Calculated properties

crystal	symmetry	method	result
Sr2Ag3Au	#8	r2SCAN meta-GGA	energy above hull 1 meV/atom; cohesive energy 3.03 eV/atom; states at Fermi level 0.33 per eV per atom; unenhanced Sommerfeld coefficient 4.62 mJ/(mol K²); density 7.64 g/cm³; formation energy with spin-orbit coupling -0.428 eV/atom
Ca2MgAg4Ga3	#115	r2SCAN meta-GGA	energy above hull 88 meV/atom; cohesive energy 2.87 eV/atom; states at Fermi level 0.49 per eV per atom; unenhanced Sommerfeld coefficient 11.5 mJ/(mol K²); density 5.88 g/cm³
ordered Zr0.5Ti0.5Pd7	#123	r2SCAN meta-GGA	energy above hull 34 meV/atom; cohesive energy 4.64 eV/atom; states at Fermi level 0.86 per eV per atom; unenhanced Sommerfeld coefficient 16.32 mJ/(mol K²); density 11.12 g/cm³
ordered Zr0.5Ti0.5Cr2	#164	r2SCAN meta-GGA	energy above hull 153 meV/atom; cohesive energy 3.90 eV/atom; states at Fermi level 0.63 per eV per atom; unenhanced Sommerfeld coefficient 4.44 mJ/(mol K²); density 6.65 g/cm³
YTaRu2	#123	r2SCAN meta-GGA	energy above hull 0.0 meV/atom; cohesive energy 6.63 eV/atom; states at Fermi level 0.35 per eV per atom; unenhanced Sommerfeld coefficient 3.28 mJ/(mol K²); density 11.15 g/cm³; formation energy with spin-orbit coupling -0.462 eV/atom
Ti6Ni5Pt	#2	r2SCAN meta-GGA	energy above hull 42 meV/atom; cohesive energy 5.23 eV/atom; states at Fermi level 0.79 per eV per atom; unenhanced Sommerfeld coefficient 22.3 mJ/(mol K²); density 7.79 g/cm³; formation energy with spin-orbit coupling -0.479 eV/atom
Fe3Ni2Pd3	#47	r2SCAN meta-GGA	energy above hull 39 meV/atom; cohesive energy 4.55 eV/atom; states at Fermi level 0.54 per eV per atom; unenhanced Sommerfeld coefficient 10.24 mJ/(mol K²); density 9.74 g/cm³
Mg4AgAl	I422	r2SCAN meta-GGA	energy above hull 31 meV/atom; cohesive energy 2.28 eV/atom; states at Fermi level 0.38 per eV per atom; unenhanced Sommerfeld coefficient 5.28 mJ/(mol K²); density 3.12 g/cm³
Nb14WFe	#123	r2SCAN meta-GGA	energy above hull 27 meV/atom; cohesive energy 6.40 eV/atom; states at Fermi level 1.10 per eV per atom; unenhanced Sommerfeld coefficient 41.3 mJ/(mol K²); density 9.16 g/cm³; formation energy with spin-orbit coupling 0.017 eV/atom
BaGa4AmO8	#44	r2SCAN meta-GGA	energy above hull 50 meV/atom; cohesive energy 5.14 eV/atom; states at Fermi level 0.24 per eV per atom; unenhanced Sommerfeld coefficient 8.0 mJ/(mol K²); density 6.37 g/cm³; formation energy with spin-orbit coupling -2.393 eV/atom
ScIn	#63	r2SCAN meta-GGA	energy above hull 119 meV/atom; cohesive energy 3.65 eV/atom; states at Fermi level 0.67 per eV per atom; unenhanced Sommerfeld coefficient 3.14 mJ/(mol K²); density 5.72 g/cm³
Eu3ReO6(BO3)	#173	r2SCAN meta-GGA	energy above hull 0.0 meV/atom; cohesive energy 6.09 eV/atom; states at Fermi level 0.87 per eV per atom; unenhanced Sommerfeld coefficient 28.7 mJ/(mol K²); density 7.39 g/cm³; formation energy with spin-orbit coupling -2.820 eV/atom
Ta2Nb4Si3C3	#15	r2SCAN meta-GGA	energy above hull 83 meV/atom; cohesive energy 7.14 eV/atom; states at Fermi level 0.29 per eV per atom; unenhanced Sommerfeld coefficient 8.3 mJ/(mol K²); density 8.53 g/cm³; formation energy with spin-orbit coupling -0.599 eV/atom
La2CuZn3Ga4	P-4m2	r2SCAN meta-GGA	energy above hull 22 meV/atom; cohesive energy 3.30 eV/atom; states at Fermi level 0.34 per eV per atom; unenhanced Sommerfeld coefficient 8.1 mJ/(mol K²); density 7.06 g/cm³
C15 YFe2	#227	r2SCAN meta-GGA	energy above hull 56 meV/atom; cohesive energy 4.44 eV/atom; states at Fermi level 1.14 per eV per atom; unenhanced Sommerfeld coefficient 8.04 mJ/(mol K²); density 6.68 g/cm³
NbMoGaC	P-3m1	r2SCAN meta-GGA	energy above hull 52 meV/atom; cohesive energy 6.00 eV/atom; states at Fermi level 0.46 per eV per atom; unenhanced Sommerfeld coefficient 4.36 mJ/(mol K²); density 8.12 g/cm³